DFT results

compound & space group & system & method & deformation potential constant for holes [eV] \\
\hline
ordered Hg$_{0.5}$Zn$_{0.5}$Te & Pna2$_1$, No. 33 & - & strained cells' levels (r²SCAN, without spin-orbit coupling) & 2.6 \\
La$_3$Au$_3$BiSb$_3$ & R3c, No. 161 & temperature: 900, bands: hse06, carriers: holes, doping: 19 & strained cells' levels (r²SCAN, without spin-orbit coupling) & 1.0 \\
AuAlTe$_2$ & I$\bar{4}$2d, No. 122 & temperature: 600, bands: hse06, carriers: holes, doping: 19 & strained cells' levels (r²SCAN, without spin-orbit coupling) & 1.8 \\